Simulation summary

amorphous Zr–Al–Hf–O (13.9 at.% Zr, 13.1 at.% Al, 8.5 at.% Hf and 64.5 at.% O) | r2SCAN with HSE06's shift (remark: a learned potential made the glass) | theoretical Tauc optical gap 5.394 eV | n(633 nm) 2.011
amorphous La55Hf45 oxynitride with 31% N | r2SCAN with HSE06's shift (remark: a learned potential made the glass) | theoretical Tauc optical gap 3.23 eV | n(633 nm) 2.300